| Formula | Space group | System | Method | Result |
|---|---|---|---|---|
| double perovskite Cs2AgCrBr6 | - | - | r2SCAN+U+rVV10 | average Cs Bader charge 0.85 e; average Ag Bader charge 0.60 e; average Cr Bader charge 1.48 e; average Br Bader charge -0.63 e |
| tetragonal CaCdO2 (calcium cadmium oxide) | #123 | (110) face | r²SCAN | surface energy per unit area 0.76 J m-2 |
| orthorhombic Sc3PdSe (scandium palladium selenide) | #63 | - | r²SCAN | shortest Sc–Se distance 2.64 Å; shortest Sc–Pd distance 2.69 Å |
| monoclinic Ti3Nb2C4 (titanium niobium carbide) | #12 | - | r²SCAN | percentage change in lattice constant a for a volume change of 1% 0.36; axial strain εb (%) at a volume strain of 1% 0.34; axial strain εc (%) at a volume strain of 1% 0.38 |
| orthorhombic RhSbS | #29 | - | HSE06 | calculated band gap 1.52 eV |
| rhombohedral CaY2SnO6 (calcium yttrium tin oxide) | #146 | +1.5% biaxial strain in the (10-10) plane | HSE06 | mean atomic volume 14.1 Å3/atom |
| trigonal RbKCd2As2 (rubidium potassium cadmium arsenide) | #164 | on the lattice of RbKCd2P2 | r²SCAN | minimum optical phonon frequency ω_min at the Γ point (imaginary modes negative) 44.49 1/cm |
| tetragonal intermetallic Nb5Mo4Ru | #123 | - | r²SCAN | reflectance (λ = 450 nm) 56 %; reflectance (λ = 550 nm) 58 %; reflectance (λ = 633 nm) 63 %; reflectance (λ = 650 nm) 64 % |
| half-Heusler LiCdP | - | - | the RPA on a second structure type (on r2SCAN's orbitals) | relative energy of the ZrBeSi-type phase in the random-phase approximation 199 meV/atom; absolute RPA energy difference relative to the ZrBeSi-type structure 199 meV/atom |
| ScMnFeC2 | I-4m2 | - | r²SCAN | Curie transition temperature 527 K; magnetic transition temperature from mean-field theory (MFT) 802 K; θCW 802 K; spin-wave bandwidth 444 meV |
| monoclinic Ta2VTe6 (tantalum vanadium telluride) | #12 | - | r2SCAN+rVV10 | bulk modulus K 29 GPa |
| rhombohedral YbPb2P2 (ytterbium lead phosphide) | #166 | - | r2SCAN+rVV10 | 3p-projected electron count per P site in the occupied bands 3.7; band center ε_3p − EF of occupied P states -3.42 eV |